DFT results

Q: What does MS-PBEl give for B4NP2Sb (space group P3m1)?
A: The unit cell volume (8 atoms) is 95.55 Å³.

Q: What does SevenNet-0 (machine-learned potential) give for tetragonal BaFScSi (space group P4/nmm)?
A: The volume of the conventional unit cell is 197.3 Å³ and the number of atoms in the cell is 8.

Task: estimate the HSE06 result for Sc2RuIn (space group P4/mmm).
Answer: volume of the conventional unit cell (4 atoms) 76.83 Å³

Task: estimate the r2SCAN+rVV10 result for orthorhombic InSbSe3 (space group Fdd2).
Answer: unit cell volume 2238 Å³, number of formula units Z 16 and volume per atom 27.98 Å³